DFT results

BaAgBi (space group P63/mmc) by r²SCAN+rVV10 → gravimetric heat capacity (T = 300 K) 0.165 kJ/(kg K)
nickel boride Ni7B3 (space group P63mc, no. 186) by r²SCAN, for its lowest face → surface energy γ 2.38 J/m², WF 5.09 eV
BaAu3In (space group Cmcm) by r²SCAN → In NQCC (absolute value) 168 MHz, frequency of the uppermost In NQR line 27.5 MHz
Pd5Ag4Zn (space group P4/mmm), neutral Ag vacancy (site 2 of 2), 40-atom cell, from the pure elements by MS-PBEl (remark: doubtful: it includes the strain energy of another functional's geometry) → defect formation enthalpy ΔHf 1.51 eV